First-principles data

According to r²SCAN, the (110) face of HfVSi$_{2}$ (Pbam) has a workfunction of 4.04 eV.
At the r²SCAN level, the (103) surface of GdNi2B2 (I4/mmm) shows a workfunction of 3.39 eV.
At the r²SCAN level, the (210) surface of TaGe (P213) shows a workfunction of 4.57 eV.
According to LDA, the (150) surface of Hf2CuGe4 (Cmcm) has a workfunction of 4.73 eV.
According to r²SCAN, the (10$\bar{1}$4) face of Sc$_{2}$SiTe (R$\bar{3}$m) has a workfunction of 4.26 eV.
At the r²SCAN level, the (101) face of YbMn$_{4}$Al$_{8}$ (I4/mmm) (terminated by half a plane of Al, with YbMn$_{2}$Al$_{2}$ beneath) shows a workfunction of 3.96 eV.
According to r²SCAN, the (210) face of RhPtBeZn (F$\bar{4}$3m) has a workfunction of 4.50 eV.
According to r²SCAN, the (101) face of ZrPd$_{2}$Pt$_{5}$ (I4/mmm) (terminated by half a plane of Pt, with Pt and Pd beneath) has a workfunction of 5.12 eV.
At the r²SCAN level, the (110) face of V$_{2}$Sn (I4/mmm) (11.4 Å film) shows a workfunction of 4.54 eV.
According to HISS, the (100) face of Ti$_{2}$NbAl$_{5}$ (I4/mmm) (3.9 Å film) has a workfunction of 4.39 eV.
At the PBEsol level, Si incorporated on the B sublattice (SiB) in a sheet of BSe (1 in 32) (remark: doubtful) shows a workfunction of 3.30 eV.
According to r2SCAN+SOC, the (100) face of Ca$_{2}$Pd$_{2}$Bi (C2/c) (19.4 Å film) has a workfunction of 2.85 eV.
According to r²SCAN, the (100) face of ThB$_{4}$ (P4/mbm) (ThB-terminated, with B beneath) has a workfunction of 3.35 eV.
At the PBEsol level, the (110) surface of RhZnSb (F-43m) (8.6 Å film) shows a workfunction of 4.61 eV.
At the r2SCAN+rVV10 level, the (110) face of Ti$_{5}$CN$_{4}$ (I4/mmm) (8.4 Å film) shows a workfunction of 3.00 eV.
At the MGGAC level, the (110) face of Nb$_{2}$Rh$_{2}$InSb (I$\bar{4}$2d) (4.3 Å film) shows a workfunction of 4.37 eV.
According to r2SCAN+rVV10, the (01-18) surface of Po2Te3 (R-3m) has a workfunction of 4.59 eV.
At the HSE06 level, the (0001) face of Sr$_{3}$IrN$_{3}$ (P6$_{3}$/m) (5.2 Å film) shows a workfunction of 2.68 eV.
According to r²SCAN, the (111) face of HfSn (P2$_{1}$3) (Hf-terminated, with 3 Sn beneath) has a workfunction of 3.71 eV.
According to r²SCAN, the (11$\bar{2}$0) face of Sc$_{3}$ZnAl$_{3}$Ge$_{2}$ (P$\bar{6}$2m) (Al-terminated, with 2 Sc beneath) has a workfunction of 3.20 eV.
At the r²SCAN level, the (110) face of Tb$_{4}$PtGa$_{12}$ (Im$\bar{3}$m) (terminated by 2 Ga, with Tb$_{2}$Ga$_{2}$ beneath) shows a workfunction of 4.00 eV.
According to r²SCAN, the (02$\bar{2}$1) face of Zr$_{2}$Nb$_{3}$Re (R$\bar{3}$m) has a workfunction of 3.88 eV.
At the MS1 level, the (100) face of Co$_{2}$PtNi (I4/mmm) (7.2 Å film) shows a workfunction of 4.76 eV.
According to PBEsol, the (100) face of HfRuSi (Pnma) (15.9 Å film) has a workfunction of 4.77 eV.